{"compound": "Rh3Ni intermetallic", "space_group": "Pm-3m", "method": "PBEsol+DMFT", "electronic specific heat coefficient [mJ/(mol K²)]": 31.948}
{"compound": "YHfFe4 intermetallic", "space_group": "F-43m", "method": "r2SCAN", "energy above hull (E_hull) [meV per atom]": 55, "energy of cohesion [eV per atom]": 4.94, "density of states at the Fermi energy [per eV per atom]": 0.31, "unrenormalised electronic heat capacity coefficient [mJ/(mol K²)]": 4.38, "density [g/cc]": 8.77, "heat of formation with spin-orbit effects included [eV per atom]": -0.083}
{"compound": "europium scandium arsenide (EuScAs)", "space_group": "I4/mmm", "method": "r2SCAN", "energy above hull (E_hull) [meV per atom]": 0.0, "energy of cohesion [eV per atom]": 4.20, "density of states at the Fermi energy [per eV per atom]": 0.55, "unrenormalised electronic heat capacity coefficient [mJ/(mol K²)]": 3.87, "density [g/cc]": 6.13}
{"compound": "BaPr2Cu2", "space_group": "Cmmm", "system": "element: Ba", "method": "PBEsol, harmonic, at constant volume", "harmonic Cv(298 K) from PBEsol [J/(mol K)]": 122.5}
{"compound": "lanthanum gold antimonide (La3Au3Sb4)", "space_group": "I-43d", "method": "r2SCAN+rVV10", "CV at 50 K [J/(mol K)]": 131, "CV at 100 K [J/(mol K)]": 207, "CV at 200 K [J/(mol K)]": 237, "CV at 298 K [J/(mol K)]": 244, "CV at 600 K [J/(mol K)]": 248, "CV at 1000 K [J/(mol K)]": 249}
{"compound": "titanium nickel phosphide (Ti4Ni2P3)", "space_group": "Amm2", "method": "r2SCAN, harmonic, at constant volume", "lattice specific heat at 298 K in the harmonic approximation (r2SCAN) [J/(mol K)]": 195.3}
{"compound": "TiV5Ga2 intermetallic", "space_group": "R3m", "system": "double counting: fixed, bands: pbesol, kelvin: 600", "method": "PBEsol+DMFT at 600 K with a fixed double counting", "magnetic-ion character at the poorer band edge in DMFT, set to 0 if gapless or if a wide band determines the gap [%]": 0.00, "electronic heat capacity coefficient by DMFT [mJ/(mol K²)]": 19.2}
{"compound": "mercury beryllium telluride (Hg2BeTe3)", "space_group": "Cmc21", "method": "r2SCAN+rVV10", "CV at 50 K [J/(mol K)]": 74.4, "CV at 100 K [J/(mol K)]": 108.0, "CV at 200 K [J/(mol K)]": 131.4, "CV at 298 K [J/(mol K)]": 139.8, "CV at 600 K [J/(mol K)]": 147.0, "CV at 1000 K [J/(mol K)]": 148.8}